Calculated properties

Task: estimate the r2SCAN+rVV10 result for BiCl3 in Pnma, orthorhombic.
Answer: cell volume V 415.7 Å³ and number of atoms in the cell 16

Q: What does r2SCAN give for BHfSn in P-6m2, hexagonal?
A: The cell volume V is 99.36 Å³ and the number of formula units Z is 2.

Task: estimate the SevenNet-l3i5 (machine-learned potential) result for MoNa2O2S2 in C2/c, monoclinic (remark: doubtful: it relaxed to a cell whose proportions differ from the given one's by over 8%).
Answer: cell volume V 633.0 Å³ and number of atoms in the cell 28

Task: estimate the r2SCAN result for Ge2TiV2W in P4mm, tetragonal.
Answer: cell volume V (Z = 1) 87.63 Å³ and volume per atom 14.61 Å³

Q: What does PBEsol give for NaNbS2 in P63/mmc, hexagonal?
A: The cell volume V is 140.8 Å³ and the number of atoms in the cell is 8.

Task: estimate the r2SCANh result for Cu16Ge7PbS32SiZn7 in P1, triclinic.
Answer: cell volume V (Z = 1) 1211 Å³

Task: estimate the MACE-MPA-0 (machine-learned potential) result for HfRuNiSi2 in I-4m2.
Answer: cell volume V 146.5 Å³, number of formula units Z 2 and volume per atom 14.65 Å³

Q: What does PBE+U give for O9Pb3SnZr2 in Amm2, orthorhombic?
A: The cell volume V (30 atoms) is 446.3 Å³.

Task: estimate the r2SCAN result for Cu3Sn4 in C2/m, monoclinic.
Answer: cell volume V 280.4 Å³ and number of formula units Z 2

Task: estimate the rVV10 result for C7H8N4Te in P21, monoclinic (remark: doubtful: the cell isn't fully relaxed).
Answer: cell volume V 437.8 Å³ and number of formula units Z 2

Q: What does r2SCAN give for Si8TaTi2Zr in Amm2, orthorhombic?
A: The cell volume V (Z = 2) is 358.3 Å³.

Task: estimate the LDA result for FeHf2PdSb2 in I-42d, tetragonal.
Answer: cell volume V 455.5 Å³ and number of formula units Z 4

Q: What does optB86b-vdW give for A15 Ta?
A: The cell volume V (8 atoms) is 147.1 Å³.

Task: estimate the r2SCAN+rVV10 result for AlLi2S4Tl in Pmn21, orthorhombic.
Answer: cell volume V 341.3 Å³ and number of atoms in the cell 16

Q: What does GAM give for Al3InSb4 in Cm, monoclinic?
A: The cell volume V (16 atoms) is 521.0 Å³.

Task: estimate the r2SCAN+D3(BJ)-ATM result for Mg4SSe3 in Pm-3m, cubic.
Answer: cell volume V 155.9 Å³, number of formula units Z 1 and volume per atom 19.49 Å³

Q: What does r2SCAN give for glaserite-type K3LuO8V2?
A: The cell volume V (14 atoms) is 223.0 Å³ and the volume per atom is 15.93 Å³.

Q: What does WC give for AlGa3P2Sb2 in P3m1, trigonal?
A: The cell volume V is 196.6 Å³, the number of formula units Z is 1 and the volume per atom is 24.57 Å³.

Q: What does PET-OMat-S (machine-learned potential) give for Ba2ZnNAs in P21/m?
A: The cell volume V (Z = 2) is 270.1 Å³.

Q: What does PBEsol give for GeSb8Si3Sn2 in Pm, monoclinic?
A: The cell volume V is 422.6 Å³ and the number of atoms in the cell is 14.

Q: What does LDA give for MgPb in R-3m, rhombohedral?
A: The cell volume V (hexagonal axes, Z = 3) is 148.8 Å³.

Task: estimate the SevenNet-0 (machine-learned potential) result for CeOs2Si2 in I4/mmm, tetragonal.
Answer: cell volume V (Z = 2) 172.3 Å³ and volume per atom 17.23 Å³

Task: estimate the r2SCAN+rVV10 result for C19H16N2O in P-1, triclinic.
Answer: cell volume V 705.3 Å³ and number of formula units Z 2

Task: estimate the PET-OMat-S (machine-learned potential) result for CuGe4Zr2 in Cmcm, orthorhombic.
Answer: cell volume V 490.1 Å³ and number of atoms in the cell 28